DFT results

According to r2SCAN, In2 Mg1 Pd3 (space group P-3m1) has a computed band gap of 0.00 eV.
According to r2SCAN, As3 Ga8 P4 Sb1 (space group P3m1) (-1% strain applied along the [11-20] axis) has a computed band gap of 0.00 eV.
According to HSE06, Ga3AlN4 (space group I-42m) (-1.5% uniaxial strain along [001]) has a computed band gap of 3.64 eV. In experiments on Al0.25Ga0.75N (alloy, amorphous), the optical gap is 4.1 eV (film, from transmission cutoff near 300 nm, UV-visible transmission).
According to r2SCAN, In3 Pd1 Pt1 Ti3 (space group P-6) has a computed band gap of 0.00 eV.
At the r2SCAN level, Au1 In1 Pd2 Sc4 (space group R-3m) shows a computed band gap of 0.00 eV.
At the HSE06 level, Co3 O8 Yb2 (space group C2) shows a computed band gap of 2.48 eV.
At the r2SCAN+rVV10 level, C₂H₁₂N₆O₈S₂Zn (space group I-42d) shows a computed band gap of 5.36 eV.
According to WC, RuNi2Pt2Pd (space group P4/mmm) (+2% biaxial strain in the (001) plane) has a computed band gap of 0.00 eV.
At the HSE06 level, CsAgCaCl4 (space group P21/m) shows a computed band gap of 4.97 eV.
At the r2SCAN level, C3 Ta4 V2 (space group P3m1) (in the Ta₄Nb₂C₃ lattice) shows a computed band gap of 0.00 eV.
At the HSEsol+SOC level, Au1 In1 S4 (space group C2/m) shows a computed band gap of 0.00 eV.
According to HSE06, F7 Mn6 O5 (space group Amm2) has a computed band gap of 0.00 eV.
At the HSE06 level, Au1 P1 Sn2 (space group R3m) shows a computed band gap of 0.00 eV.
According to HSE06, Bi1 Cd2 Rb2 Sb1 (space group P4mm) has a computed band gap of 0.00 eV.
According to HSE06, Ca2SnO4 (space group Pbam) (-1.5% biaxial strain in the (001) plane) has a computed band gap of 4.56 eV. In experiments on unstrained Ca2SnO4 (Pbam), the band gap is 5.05 eV.
According to HSE06, Pb1 Se4 (space group P2₁2₁2₁) has a computed band gap of 1.70 eV.
According to DD-r2SCANH, As1 F1 O1 (space group P2₁) (initialized in the P1 phase) has a computed band gap of 6.58 eV.
At the HSE06 level, Tl2Co3Cl8 (space group C2/m) shows a computed band gap of 3.73 eV.
At the r2SCAN+rVV10 level, Na3 Sn2 Te6 U1 (space group C2/m) shows a computed band gap of 0.30 eV.
According to HSE06, Br3 Cl1 Cs1 In1 Rb2 (space group Pm) (under biaxial strain of -1.6% in the (001) plane) has a computed band gap of 4.14 eV.
At the HSE06 level, HfTa(AsO4)3 (space group R3c) shows a computed band gap of 5.76 eV.
At the HSE06 level, Cd2 O3 Rb2 (space group P2₁/c) shows a computed band gap of 1.95 eV.
At the HSE06 level, As3 Ga1 In3 P1 (space group P3m1) (under biaxial strain of -0.75% in the (0001) plane) shows a computed band gap of 0.62 eV.
At the HSE06 level, Ag2 Cs2 Np1 Te4 (space group C2/m) shows a computed band gap of 0.70 eV.
According to DD-r2SCANH with spin-orbit coupling, As2 Ba1 Mg2 O8 (space group R-3) has a computed band gap of 7.70 eV.
According to HSE06, AgGaTe₂ (silver gallium telluride) (space group P2₁/c) has a computed band gap of 1.30 eV. Measurements on AgGaTe2 (chalcopyrite, I-42d) find a band gap of 1.32 eV (300 K).
According to HSE06+D3(BJ), Mo1 S1 Se3 Ti1 (space group P3m1) (under biaxial strain of +1.6% in the (0001) plane) has a computed band gap of 0.00 eV.
At the LC-ωPBE level, Be1 Cd3 Te4 (space group Amm2) shows a computed band gap of 6.57 eV.
At the HISS+SOC level, a Cu1 Ga1 Pt2(100) slab (space group I4/mmm) (9.9 Å thick film) shows a computed band gap of 0.00 eV.
At the HSE06 level, Cu₂ZnSnS₄ (CZTS) (space group Pmn2₁) shows a computed band gap of 1.41 eV.
At the r2SCAN+SOC level, Au1 La5 Sn2 (space group Pbam) shows a computed band gap of 0.00 eV.
According to HSE06, AgAuSc2O4 (space group P2/c) has a computed band gap of 3.31 eV.